{"formula": "4H polytype of SiC containing 10^18.65 Al dopant atoms/cm³ after growth at 1600 °C with anion share 1", "xc": "Our DFT code (r2SCAN)", "base-10 logarithm of the hole concentration per cm³": 17.95, "acceptor depth [eV]": 0.160, "log₁₀(solubility/cm⁻³)": 20.07, "thermodynamic supersaturation [eV]": -1.00}
{"formula": "GaP–GaAs alloy (37% GaAs) doped with Be to 10^19.15 cm⁻³ and grown at 850 °C at anion share 0.7", "xc": "Our DFT code (r2SCAN)", "base-10 logarithm of the hole concentration per cm³": 19.15, "acceptor depth [eV]": 0.0322, "thermodynamic supersaturation [eV]": -0.401}
{"formula": "BAs incorporating 15% BP and 10^18.83 beryllium atoms per cm³, grown at 900 °C with anion share 0 under a hydrogen pressure of 10^−1 bar and subsequently heat-treated at 600 °C", "xc": "VASP (PBEsol)", "base-10 logarithm of the hole concentration per cm³": 18.83, "thermodynamic supersaturation [eV]": -0.395}
{"formula": "silicon alloyed with 8% germanium and grown at 800 °C with 10^20.7 gallium atoms per cubic centimeter", "xc": "HSE (25% exact exchange in Si, 33% in Ge) defect energies with mass action", "base-10 logarithm of the hole concentration per cm³": 20.69, "thermodynamic supersaturation [eV]": 0.631}
{"formula": "WSe2–WS2 alloy (30% WS2) doped with Ta to 10^20.68 cm⁻³ and grown at 650 °C at anion share 0.7", "xc": "VASP (PBEsol)", "base-10 logarithm of the hole concentration per cm³": 20.68, "acceptor depth [eV]": 0.0881, "log₁₀(solubility/cm⁻³)": 20.85, "thermodynamic supersaturation [eV]": -0.0927}
{"formula": "Si:In (N_In = 10^17.25 cm⁻³, T_growth = 1160 °C)", "xc": "HSE (25% exact exchange in Si, 33% in Ge) defect energies with mass action", "base-10 logarithm of the hole concentration per cm³": 16.87}
{"formula": "crystal of BAs grown at anion share 1 and a temperature of 900 °C, with beryllium doping of 10^18.95 per cm³", "xc": "VASP (PBEsol with hybrid band edges)", "base-10 logarithm of the hole concentration per cm³": 18.95, "thermodynamic supersaturation [eV]": -0.128}
{"formula": "crystal of GaAs grown at anion share 0.8 and a temperature of 900 °C, with zinc doping of 10^19.4 per cm³", "xc": "Our DFT code (r2SCAN)", "base-10 logarithm of the hole concentration per cm³": 19.40, "acceptor depth [eV]": 0.0222, "log₁₀(solubility/cm⁻³)": 20.64, "thermodynamic supersaturation [eV]": -0.680}